orthorhombic TeO<sub>3</sub> in No. 52
functional: DFT-r2SCAN
⟨V<sub>Bader</sub>⟩(Te): 8.7 Å^3
⟨V<sub>Bader</sub>⟩(O): 14.4 Å^3

NaCuPO4 in P212121
functional: r2SCAN+U
⟨V<sub>Bader</sub>⟩(Na): 8.6 Å^3
⟨V<sub>Bader</sub>⟩(Cu): 11.1 Å^3
⟨V<sub>Bader</sub>⟩(P): 2.9 Å^3
⟨V<sub>Bader</sub>⟩(O): 15.2 Å^3

FeOTe in Pmma
functional: r2SCAN+rVV10
⟨V<sub>Bader</sub>⟩(Fe): 10.1 Å^3
⟨V<sub>Bader</sub>⟩(O): 12.8 Å^3
⟨V<sub>Bader</sub>⟩(Te): 27.3 Å^3

YPd2Au5 in Pbam
functional: DFT-r2SCAN
⟨V<sub>Bader</sub>⟩(Y): 13.0 Å^3
⟨V<sub>Bader</sub>⟩(Pd): 17.0 Å^3
⟨V<sub>Bader</sub>⟩(Au): 19.1 Å^3

In2S3 in C2/m
functional: DFT-r2SCAN
⟨V<sub>Bader</sub>⟩(In): 17.1 Å^3
⟨V<sub>Bader</sub>⟩(S): 28.4 Å^3

cubic AgMgCr<sub>4</sub>Se<sub>8</sub> in No. 216
functional: DFT-r2SCAN
⟨V<sub>Bader</sub>⟩(Ag): 22.7 Å^3
⟨V<sub>Bader</sub>⟩(Mg): 6.9 Å^3
⟨V<sub>Bader</sub>⟩(Cr): 10.9 Å^3
⟨V<sub>Bader</sub>⟩(Se): 29.2 Å^3

RbLiThS3 in Cmcm
functional: r2SCAN+rVV10
⟨V<sub>Bader</sub>⟩(Rb): 28.2 Å^3
⟨V<sub>Bader</sub>⟩(Li): 3.4 Å^3
⟨V<sub>Bader</sub>⟩(Th): 21.0 Å^3
⟨V<sub>Bader</sub>⟩(S): 35.4 Å^3

monoclinic Rb<sub>5</sub>GaI<sub>6</sub> in No. 12
functional: r2SCAN+rVV10
⟨V<sub>Bader</sub>⟩(Rb): 30.4 Å^3
⟨V<sub>Bader</sub>⟩(Ga): 27.8 Å^3
⟨V<sub>Bader</sub>⟩(I): 61.3 Å^3

orthorhombic LaRh<sub>2</sub>Si in No. 63
functional: DFT-r2SCAN
⟨V<sub>Bader</sub>⟩(La): 20.5 Å^3
⟨V<sub>Bader</sub>⟩(Rh): 21.1 Å^3
⟨V<sub>Bader</sub>⟩(Si): 12.6 Å^3

tetragonal Co<sub>4</sub>Rh<sub>3</sub> in No. 139
functional: DFT-r2SCAN
⟨V<sub>Bader</sub>⟩(Co): 10.8 Å^3
⟨V<sub>Bader</sub>⟩(Rh): 14.4 Å^3

tetragonal Er<sub>5</sub>Au<sub>2</sub>Bi in No. 140
functional: DFT-r2SCAN
⟨V<sub>Bader</sub>⟩(Er): 19.5 Å^3
⟨V<sub>Bader</sub>⟩(Au): 33.5 Å^3
⟨V<sub>Bader</sub>⟩(Bi): 42.3 Å^3

orthorhombic Y<sub>3</sub>Rh<sub>2</sub>Ge<sub>7</sub> in No. 65
functional: DFT-r2SCAN
⟨V<sub>Bader</sub>⟩(Y): 15.8 Å^3
⟨V<sub>Bader</sub>⟩(Rh): 20.5 Å^3
⟨V<sub>Bader</sub>⟩(Ge): 20.5 Å^3

orthorhombic Y<sub>3</sub>O<sub>4</sub>Cl in No. 63
functional: DFT-r2SCAN
⟨V<sub>Bader</sub>⟩(Y): 13.5 Å^3
⟨V<sub>Bader</sub>⟩(O): 15.9 Å^3
⟨V<sub>Bader</sub>⟩(Cl): 31.5 Å^3

cubic K<sub>2</sub>TiF<sub>6</sub> in No. 225
functional: DFT-r2SCAN
⟨V<sub>Bader</sub>⟩(K): 19.2 Å^3
⟨V<sub>Bader</sub>⟩(Ti): 6.3 Å^3
⟨V<sub>Bader</sub>⟩(F): 15.7 Å^3

tetragonal Sr<sub>2</sub>CaPd<sub>4</sub>In<sub>3</sub> in No. 115
functional: DFT-r2SCAN
⟨V<sub>Bader</sub>⟩(Sr): 20.9 Å^3
⟨V<sub>Bader</sub>⟩(Ca): 14.5 Å^3
⟨V<sub>Bader</sub>⟩(Pd): 28.3 Å^3
⟨V<sub>Bader</sub>⟩(In): 25.0 Å^3

FePdAs6 in C2/m
functional: DFT-r2SCAN
⟨V<sub>Bader</sub>⟩(Fe): 11.4 Å^3
⟨V<sub>Bader</sub>⟩(Pd): 17.3 Å^3
⟨V<sub>Bader</sub>⟩(As): 19.8 Å^3